Calculations on triclinic LiSbClF5 (No. 1) with r2SCAN+rVV10 yield a mean electron mass of 1.02 m_e.
With LDA, we obtain for zincblende indium monophosphide (No. 216) (at 3 GPa) a mean electron mass of 0.06 m_e. As measured, InP (F-43m) at ambient pressure has an electron mass of 0.077 m_e (conductivity).
With PBE, we obtain for trigonal RbCs2I3 (No. 164) a mean electron mass of 0.30 m_e.
With r2SCAN, we obtain for A-type lanthanum sesquioxide a mean electron mass of 1.70 m_e.
With PBEsol, we obtain for chalcopyrite-type zinc germanium diphosphide a mean electron mass of 0.40 m_e.
Calculations on tetragonal RbCsBr2 (No. 123) (1 + 1 superlattice) with r2SCAN+SOC yield a mean electron mass of 0.33 m_e.
Calculations on rhombohedral TlNaO2 (No. 166) (at 3 GPa) with LDA yield a mean electron mass of 0.22 m_e.